Computed values

Calculations on rhombohedral CsSbTe2 (space group #160) with GGA-PBEsol yield a volume of the unit cell (hexagonal axes) of 458.7 Å³ and a number of formula units Z of 3. Calculations on half-Heusler MgPtSb (space group #216) with DFT-LDA yield a volume of the unit cell (Z = 4) of 246.2 Å³ and a volume per atom of 20.52 Å³. Calculations on trigonal NbS2 (niobium disulfide) (space group #164) with r2SCAN+rVV10 yield a volume of the unit cell (3 atoms) of 58.71 Å³ and a volume per atom of 19.57 Å³. With r2SCAN meta-GGA, we obtain for cubic Bi3In5O12 (space group #230) a volume of the unit cell of 2322 Å³, a number of formula units Z of 8 and a volume per atom of 14.51 Å³. Calculations on tetragonal Au8Al (space group #139) with r2SCAN+rVV10 yield a volume of the unit cell (Z = 2) of 304.7 Å³. With HSE06 hybrid DFT, we obtain for monoclinic Co2Ru4Ni6Cu3 (space group #12) (remark: doubtful) a volume of the unit cell (30 atoms) of 368.3 Å³. With GGA-PBEsol, we obtain for tetragonal Pb10Mg2Te5Se6S (space group #107) a volume of the unit cell (48 atoms) of 1408 Å³ and a volume per atom of 29.33 Å³. Calculations on orthorhombic TiNbCN (space group #25) with GGA-PBE yield a volume of the unit cell of 43.80 Å³ and a number of atoms in the cell of 4. With r2SCAN meta-GGA, we obtain for hexagonal BaNbO3 (space group #194) a volume of the unit cell (Z = 6) of 425.4 Å³ and a volume per atom of 14.18 Å³. With PET-OMAD-S (machine-learned potential), we obtain for alpha-cristobalite-like carbon dioxide (space group #92) a volume of the unit cell of 90.33 Å³ and a number of formula units Z of 4. Calculations on hexagonal AgAl (space group #187) with GGA-PBE yield a volume of the unit cell of 33.86 Å³, a number of formula units Z of 1 and a volume per atom of 16.93 Å³. With SevenNet-0 (machine-learned potential), we obtain for LiAlO2 (space group P41212) a volume of the unit cell (16 atoms) of 173.3 Å³. With DFT-LDA, we obtain for tetragonal HfCuGeSi (space group #129) a volume of the unit cell of 120.3 Å³, a number of formula units Z of 2 and a volume per atom of 15.04 Å³. With PET-OMAD-S (machine-learned potential), we obtain for AgTaO3 (space group R-3c) a volume of the unit cell (hexagonal axes) of 358.5 Å³ and a number of atoms in the cell of 30. With HSE06 hybrid DFT, we obtain for monoclinic Na2PuCl6 (space group #12) a volume of the unit cell (18 atoms) of 577.5 Å³. Calculations on PbF2 (space group P-62c) with GGA-PBEsol yield a volume of the unit cell (Z = 6) of 284.4 Å³ and a volume per atom of 15.80 Å³. Calculations on rhombohedral MgZnO2 (space group #160) with DFT-LDA yield a volume of the unit cell (hexagonal axes) of 275.5 Å³ and a number of atoms in the cell of 24. With r2SCAN meta-GGA, we obtain for hexagonal Ba3Ti3O6(BO3)2 (space group #189) a volume of the unit cell of 255.8 Å³ and a number of formula units Z of 1. Calculations on Sr10O4(AsO3)3(AsO4) (space group P1) with HSE06 hybrid DFT yield a volume of the unit cell (31 atoms) of 545.6 Å³. Calculations on trigonal ZrV5N6 (space group #164) with GGA-PBEsol yield a volume of the unit cell (Z = 1) of 107.7 Å³. With r2SCAN meta-GGA, we obtain for monoclinic Mg2HgZnTeS3 (space group #8) a volume of the unit cell of 397.7 Å³ and a number of formula units Z of 2. Calculations on alpha-quartz GeO2 (space group P3221) with GGA-PBEsol yield a volume of the unit cell (9 atoms) of 121.9 Å³ and a volume per atom of 13.55 Å³. Calculations on CuGaSSe (space group P3m1) with PET-OMAD-S (machine-learned potential) yield a volume of the unit cell (Z = 1) of 80.98 Å³ and a volume per atom of 20.24 Å³. Calculations on Zr2PtNi (space group P21/m) with GGA-PBEsol yield a volume of the unit cell of 140.1 Å³ and a number of formula units Z of 2. Calculations on monoclinic SnPbGe2CSi3 (space group #6) with HSE06 hybrid DFT yield a volume of the unit cell (8 atoms) of 174.6 Å³. Calculations on orthorhombic PtGeSe (space group #29) with PET-OMat-S (machine-learned potential) yield a volume of the unit cell of 227.6 Å³ and a number of formula units Z of 4. Calculations on tetragonal La2PdZnP2O2 (space group #115) with TM yield a volume of the unit cell (8 atoms) of 138.8 Å³. With GGA-PBEsol, we obtain for orthorhombic Sn2GeSiO8 (space group #65) a volume of the unit cell of 248.7 Å³, a number of formula units Z of 2 and a volume per atom of 10.36 Å³. Calculations on ζ-dimanganese nitride (space group #60) with r2SCAN meta-GGA yield a volume of the unit cell (12 atoms) of 134.4 Å³. With GGA-PBEsol, we obtain for triclinic Zr7N8 (space group #2) a volume of the unit cell (Z = 1) of 185.7 Å³. Calculations on tetragonal SrPd2SiP (space group #107) with PET-OMAD-S (machine-learned potential) yield a volume of the unit cell of 175.1 Å³ and a number of atoms in the cell of 10. With GGA-PBEsol, we obtain for Nb4W2Mo3 (space group P-3m1) a volume of the unit cell (9 atoms) of 146.5 Å³.